{"compound": "trigonal Ti29TaN31", "space_group": "P3m1, #156", "method": "r2SCAN meta-GGA", "cell volume V [Å³]": 580.7, "number of atoms in the cell": 61}
{"compound": "LiF", "method": "r2SCAN meta-GGA", "cell volume V (Z = 4) [Å³]": 62.82}
{"compound": "zinc-blende SnGe", "method": "DFT (PBE)", "cell volume V [Å³]": 240.0, "number of formula units Z": 4, "volume per atom [Å³]": 30.00}
{"compound": "SbTe2", "space_group": "C2/m", "method": "BEEF-vdW", "cell volume V [Å³]": 412.9, "number of formula units Z": 4, "volume per atom [Å³]": 34.41}
{"compound": "rhombohedral SnGeTe2", "space_group": "R3m, #160", "method": "r²SCAN+rVV10", "cell volume V (hexagonal axes) [Å³]": 354.5, "number of formula units Z": 3}
{"compound": "delafossite ScCuO2", "space_group": "R-3m, #166", "method": "DFT (PBEsol)", "cell volume V (hexagonal axes, 12 atoms) [Å³]": 150.3}
{"compound": "monoclinic Ba3SrMg", "space_group": "C2/m, #12", "method": "r2SCAN meta-GGA", "cell volume V (20 atoms) [Å³]": 1095, "volume per atom [Å³]": 54.77}
{"compound": "CaC2-II", "method": "DFT (PBEsol)", "cell volume V [Å³]": 187.2, "number of formula units Z": 4}
{"compound": "trigonal Ti2Ta3Hg2C4", "space_group": "P-3m1, #164", "method": "r2SCAN meta-GGA", "cell volume V [Å³]": 146.8, "number of atoms in the cell": 11, "volume per atom [Å³]": 13.35}
{"compound": "orthorhombic Si2N2O", "space_group": "Cmc21, #36", "method": "DFT (PBEsol)", "cell volume V (Z = 4) [Å³]": 239.5}
{"compound": "orthorhombic SrSnO3", "space_group": "Pnma", "method": "r²SCAN+rVV10", "cell volume V (20 atoms) [Å³]": 262.8, "volume per atom [Å³]": 13.14}
{"compound": "trigonal SrZn2Bi2", "space_group": "P-3m1, #164", "method": "PET-MAD-S 1.6 (machine-learned potential)", "cell volume V [Å³]": 147.0, "number of formula units Z": 1}
{"compound": "monoclinic Au2Ag3In5Ga2", "space_group": "Cm, #8", "method": "DFT (PBEsol)", "cell volume V (24 atoms) [Å³]": 486.6, "volume per atom [Å³]": 20.28}
{"compound": "orthorhombic Y5Al2O2", "space_group": "Imma, #74", "method": "r2SCAN meta-GGA", "cell volume V (Z = 4) [Å³]": 821.9}
{"compound": "Li2RuBr6", "space_group": "R-3", "method": "r²SCAN+rVV10", "cell volume V (hexagonal axes, Z = 3) [Å³]": 657.0}
{"compound": "trigonal HfMoTiO6", "space_group": "P3m1, #156", "method": "DFT-LDA", "cell volume V [Å³]": 86.42, "number of atoms in the cell": 9}
{"compound": "orthorhombic V6Ni3Pt", "space_group": "Amm2, #38", "method": "DFT (PBEsol)", "cell volume V [Å³]": 245.4, "number of atoms in the cell": 20}
{"compound": "monoclinic NaSn2O3(OH)3", "space_group": "Cm, #8", "method": "r²SCAN+rVV10", "cell volume V [Å³]": 254.2, "number of atoms in the cell": 24}
{"compound": "NiAs-type IrSn", "space_group": "P63/mmc", "method": "r2SCAN meta-GGA", "cell volume V [Å³]": 77.64, "number of formula units Z": 2, "volume per atom [Å³]": 19.41}
{"compound": "KBiO2", "space_group": "R-3m", "method": "r2SCAN meta-GGA", "cell volume V (hexagonal axes) [Å³]": 209.0, "number of formula units Z": 3}
{"compound": "LaScPd2InGa", "space_group": "Cm", "method": "SevenNet-0 (machine-learned potential)", "cell volume V [Å³]": 260.2, "number of atoms in the cell": 12}
{"compound": "orthorhombic Nd3AlSe6", "space_group": "Cmc21, #36", "method": "r²SCAN+rVV10", "cell volume V [Å³]": 1111, "number of formula units Z": 4}
{"compound": "rhombohedral Li2Ca2Te3", "space_group": "R-3m, #166", "method": "DFT (PBE)", "cell volume V (hexagonal axes, Z = 3) [Å³]": 598.7, "volume per atom [Å³]": 28.51}
{"compound": "orthorhombic LiMg2Ir3Ni3Ga3", "space_group": "Imm2, #44", "method": "DFT (PBEsol)", "cell volume V (Z = 2) [Å³]": 308.9}